DFT results

Within DFT-PBEsol, the Heusler MgNi2In (110) surface (thickness t = 8.6 Å) is found to have a density of electronic states g(E) within roughly 0.2 eV on either side of the Fermi level of 0.511 states/eV per atom.

Si5C (space group P3m1, no. 156) was studied in SCAN+rVV10, where its density of electronic states g(E) within roughly 0.2 eV on either side of the Fermi level equals 0.061 states/eV per atom.

Within DFT-PBEsol, Al2B2P3Sb (space group P3m1, no. 156) (in the Al2B2P3As lattice) is found to have a density of electronic states g(E) within roughly 0.2 eV on either side of the Fermi level of 0.281 states/eV per atom.

Within optB86b-vdW, KSrMgIn (space group F-43m, no. 216) is found to have a density of electronic states g(E) within roughly 0.2 eV on either side of the Fermi level of 0.945 states/eV per atom and an average band velocity magnitude at E_F of 4.459 10⁵ m/s.

Co3PtNi2 (space group P2/m, no. 10) (uniaxial strain ∥ [010]: +0.75%) was studied in DFT (r2SCAN), where its density of electronic states g(E) within roughly 0.2 eV on either side of the Fermi level equals 0.749 states/eV per atom, its spin polarization near E_F equals -62.09 %, its largest local magnetic moment (spin contribution) equals 2.064 μ_B, its strain energy equals 0.789 meV/atom and its uniaxial tensile stress (negative in compression) equals 2.651 GPa.

Al5P2As2Bi (space group R3m, no. 160) was studied in DFT-PBEsol, where its density of electronic states g(E) within roughly 0.2 eV on either side of the Fermi level equals 0.089 states/eV per atom.

LuTaGe4 (space group Amm2, no. 38) was studied in DFT (LDA), where its density of electronic states g(E) within roughly 0.2 eV on either side of the Fermi level equals 0.293 states/eV per atom.

YNbAsO (space group P4/nmm, no. 129) was studied in DFT (r2SCAN), where its density of electronic states g(E) within roughly 0.2 eV on either side of the Fermi level equals 0.512 states/eV per atom.

Within r²SCAN+D3(BJ), BaAu2BAs (space group I4mm) is found to have a density of electronic states g(E) within roughly 0.2 eV on either side of the Fermi level of 0.281 states/eV per atom.

Within DFT (LDA), Si5C3 (space group R3m, no. 160) (uniaxial strain ∥ [0001]: -1%) is found to have a density of electronic states g(E) within roughly 0.2 eV on either side of the Fermi level of 0.159 states/eV per atom.

Within DFT (LDA), a nanosheet of SnAsSe3 is found to have a density of electronic states g(E) within roughly 0.2 eV on either side of the Fermi level of 0.532 states/eV per atom.

Nb4VRh5 (space group P4/mmm, no. 123) (under biaxial strain of +1.5% in the (001) plane) was studied in BEEF-vdW, where its density of electronic states g(E) within roughly 0.2 eV on either side of the Fermi level equals 0.962 states/eV per atom.